Calculated properties

[r2SCAN+rVV10] non-crystalline Ge22.5Ti5Zr4Ta1.7O66.9 (remark: a learned potential made the glass): mass density ρm = 4.104 g/cc, elastic modulus (E) = 56.703 GPa, average number of nearest neighbors per cation = 4.502, mean bond length = 1.837 Å, energy of formation ΔEf = -2.231 eV/atom
[r2SCAN+SOC] NiRh2Sb [Pmmn, #59]: Ni orbital moment for magnetization along the a axis = 0.051 μB, orbital moment μL of Ni for spins parallel to the c axis = 0.051 μB